Y₄BiS₂ (space group Cmcm); r2SCAN+rVV10; Im ε_inter at ħω = 0.5 eV 49; Im ε_inter at ħω = 0.75 eV 48; Im ε_inter at ħω = 1 eV 29; Im ε_inter at ħω = 1.25 eV 18; Im ε_inter at ħω = 1.5 eV 14; Im ε_inter at ħω = 2 eV 11